[r²SCAN+U] AlFeMnO4 (Imma): density = 4.57 g/cm³, energy above competing phases = 107 meV/atom
[r2SCAN] Al3AgNi2Lu3 (P-62m), spin-unpolarized: density = 8.48 g/cm³, cohesive energy = 4.50 eV/atom, states at Fermi level = 0.661 per eV per atom
[r²SCAN+D4] Bi2Po2Te (R-3m): density = 8.76 g/cm³, energy above competing phases = -15 meV/atom
[r2SCAN] Ga5NiLu3 (P-62m): density = 9.59 g/cm³, energy above competing phases = -36 meV/atom, cohesive energy = 4.25 eV/atom, states at Fermi level = 0.23 per eV per atom
[r²SCAN+rVV10] Si4BiAs5 (P-3m1): density = 4.73 g/cm³, energy above competing phases = 60 meV/atom, cohesive energy = 3.75 eV/atom
[r2SCAN] AgYCaS3 (P-3m1): density = 3.90 g/cm³, energy above competing phases = 97 meV/atom, cohesive energy = 4.76 eV/atom, states at Fermi level = 0.14 per eV per atom
[r²SCAN+D4] AlSe4S2Br3 (P-1): density = 3.32 g/cm³, energy above competing phases = 34 meV/atom
[r²SCAN+rVV10] OsThI (P6_3/mmc): density = 9.73 g/cm³, energy above competing phases = 74 meV/atom, cohesive energy = 6.24 eV/atom, states at Fermi level = 0.73 per eV per atom
[r²SCAN+D3] H5P3O5Cl4 (P1): density = 1.86 g/cm³
[r2SCAN] GaHfRh2 (Fm-3m): density = 12.30 g/cm³, cohesive energy = 5.96 eV/atom, states at Fermi level = 0.69 per eV per atom
[r2SCAN] Ru3LuB2 (P6/mmm): density = 10.77 g/cm³, energy above competing phases = -12 meV/atom, cohesive energy = 6.44 eV/atom, states at Fermi level = 0.59 per eV per atom
[PBE] ordered Cs0.5Li0.5IrSe2 (P6_3/mmc): density = 7.75 g/cm³, energy above competing phases = 82 meV/atom, cohesive energy = 3.99 eV/atom
[r2SCAN] W3ReGeAs5 (Cm): density = 11.39 g/cm³, cohesive energy = 5.06 eV/atom, states at Fermi level = 0.196 per eV per atom
[r2SCAN] Mg2NF (I4_1/amd): density = 3.10 g/cm³, energy above competing phases = 4 meV/atom, cohesive energy = 4.29 eV/atom [experiment: density 3.07 g/cm³ (tetragonal, X-ray density, powder X-ray diffraction)]
[r²SCAN+U] CaMnTeO6 (P6322): density = 4.69 g/cm³, energy above competing phases = 10 meV/atom
[r²SCAN+rVV10] RaCa2Cl6 (P-31m): density = 2.98 g/cm³, energy above competing phases = 47 meV/atom, cohesive energy = 4.37 eV/atom